Simulation summary

According to r2SCAN, MnBa4N4 (space group P-1) has a magnetization M of 0.00 μB/atom.
At the mBEEF level, RhIrMnHf (space group F-43m) shows a magnetization M of 1.24 μB/atom.
According to r2SCAN+rVV10, SnMgSe (space group R-3m) has a magnetization M of 0.00 μB/atom.
According to r2SCAN, IrFeTi2 (space group P4/mmm) has a magnetization M of 0.18 μB/atom.
According to r2SCAN, Ti2Nb3Cu2 (space group C2/m) has a magnetization M of 0.25 μB/atom.
According to r2SCAN, Co2Sr2Ge2N (space group C2/m) has a magnetization M of 0.00 μB/atom.
At the r2SCAN+rVV10 level, GeIr2O7 (space group P2/m) shows a magnetization M of 0.00 μB/atom.
At the r2SCANh level, MoSn4Ti15O40 (space group P1) shows a magnetization M of 0.00 μB/atom.
At the r2SCAN level, Zn7Co5Mg (space group Imm2) shows a magnetization M of 0.55 μB/atom.
At the r2SCAN level, GaFeB (space group Pmmm) (remark: the magnetic order is undecided) shows a magnetization M of 0.20 μB/atom.
According to r2SCAN, Zr5NiRu4 (space group P4/mmm) has a magnetization M of 0.00 μB/atom.
According to r2SCAN, Fe3S8 (space group R-3) has a magnetization M of 0.18 μB/atom.